DFT results

We ran spin-polarised G0W0 from HSE06 on CaIrO3-type iron(III) oxide and found that its HSE06+G0W0 offset of the lowest empty d level above the conduction band minimum is 0.00 eV.

When Y2MnMoO6 in P2_1/c, No. 14 (start: HSE06) is calculated with spin-polarised G0W0 from HSE06, the HSE06+G0W0 offset of the lowest empty d level above the conduction band minimum is 0.00 eV.